Computed values

Crystal	Symmetry	Method	Remark	Result
AlPt$_9$La$_2$	Cmmm	DFT-r2SCAN	-	resistivity times mean free path along worst axis 20.6 ×10⁻¹⁶ Ω m²
NdPt$_2$ (110) (Fd$\bar{3}$m) on an InF$_3$ (01$\bar{1}$2) (R$\bar{3}$c) substrate	-	r²SCAN+rVV10	this method failed a lab check: work of separation	work of separation 3.06 J/m²